HSE run on wurtzite AlN, Ag_Al finished: ZPL energy for electron capture by the -1 charge state = 3.11 eV, lattice relaxation energy for electron capture by the -1 charge state = 0.60 eV, mean phonon energy of the q → q − 1 electron-capture transition with q = -1 = 76 meV, lower bound on the Huang–Rhys factor S for electron capture in charge state -1 = 7.9, classical energy barrier to non-radiative electron capture by the defect in charge state -1 = 2.60 eV, PL peak position for radiative electron capture by the -1 charge state = 2.50 eV
r²SCAN run on orthorhombic Zr6ON2 (Pnnm, No. 58) finished: number of electrons in occupied 4d states per Zr atom = 2.8, occupied Zr 4d band centre relative to EF = -1.92 eV, number of electrons in occupied 2p states per O atom = 4.8, occupied O 2p band centre relative to EF = -6.94 eV, number of electrons in occupied 2p states per N atom = 4.1, occupied N 2p band centre relative to EF = -4.78 eV
r²SCAN run on cubic MoW2Ta (F-43m, No. 216) finished: theoretical energy gap = 0.0 eV
r²SCAN+rVV10 shifted to the HSE06 gap run on triclinic CuC5NH3I4 (P-1, No. 2) finished: theoretical absorption threshold measured from the band-gap energy = 0.07 eV, direct absorption onset at α = 10 μm⁻¹ = 2.41 eV, direct absorption coefficient at 589 nm = 2.1 per μm, limiting efficiency of a 0.5-micrometre-thick solar cell based on the direct absorption spectrum = 19.6 %
HSE run on orthorhombic InNi5 (Cmmm, No. 65) (remark: doubtful: it relaxed to a cell whose proportions differ from the given one's by over 8%) finished: E_form = -0.1 eV atom⁻¹
r²SCAN+rVV10 run on monoclinic SnCuYTe3 (P2_1/m, No. 11) finished: VB1–VB2 splitting = 0.03 eV
DD-RSH-CAM run on β-NaFeO2-type SnMgN2, Sn_N, site 4a: 0.09 0.13 0.38 (remark: further charges may be stable) finished: (+3/+1) defect level below the bottom of the conduction band = 0.76 eV, (+1/0) defect level above the top of the valence band = 2.00 eV, (+1/0) defect level below the bottom of the conduction band = 0.70 eV
SevenNet-0 (machine-learned potential) run on auricupride (AuCu3) finished: Hill shear modulus = 39.27 GPa, VRH Young's modulus = 107.8 GPa, elastic modulus C11 = 176.9 GPa, elastic modulus C12 = 123.7 GPa, elastic modulus C44 = 50.98 GPa, Poisson's ratio from the Hill-averaged bulk and shear moduli = 0.373 [experimental value: C11 190.7 GPa (single crystal), C12 135 GPa (L1_2, single crystal, 298 K), C44 66.3 GPa (single crystal); AuCu3 (fcc, Fm-3m): Young's modulus 114.74 GPa (polycrystal)]